crystal, space group, method, remark, result
Y3Ru2Ga9, Immm, DFT (r2SCAN), -, net magnetic moment 0.00 μB/formula unit
NiSnF6, R-3, PBEsol+SOC, other calculations of this phase find no net moment, total magnetic moment 2.00 μB/formula unit
MnSi4, Im-3m, OFR2, another spin order may be lower, magnetic moment 1.44 μB per formula unit
Hf2Zn3, I4/mmm, DFT (r2SCAN), -, magnetic moment per formula unit 0.00 μB
PS2, P-3m1, r2SCAN+rVV10, -, net moment 0.00 μB per formula unit
Rh5In4Al, Cmmm, r2SCAN+rVV10, -, net magnetic moment 0.00 μB per formula unit
Ba2CuFeO3S, P4/nmm, DFT (r2SCAN), another spin order may be lower, total magnetic moment 4.91 μB/formula unit
TiNb2N4, Cmcm, DFT (r2SCAN), -, net moment 0.00 μB/formula unit
perovskite sodium trifluoromanganate, -, PBE+D3, in its own antiferromagnetic order, net magnetic moment per formula unit 0.00 μB
Os4HgPb, P-6m2, DFT (LDA), -, total spin moment per formula unit 0.00 μB
BaMgAl2Si, I4mm, DFT-PBEsol, -, total spin moment per formula unit 0.00 μB
Li2NiMnO4, P2/c, DFT-PBE, -, total spin moment per formula unit 0.00 μB
Ag2BiGa2Al7S16, C2, hybrid DFT (HSE06), -, total magnetic moment 0.00 μB/formula unit
Sr3La2As4, Cmc2_1, DFT (r2SCAN), -, net moment 0.00 μB per formula unit
Y3Pt4Si4, Immm, DFT (r2SCAN), -, total magnetic moment per formula unit 0.00 μB
Ag2FeF6, P4_2/m, r2SCAN+U, -, magnetic moment 0.00 μB per formula unit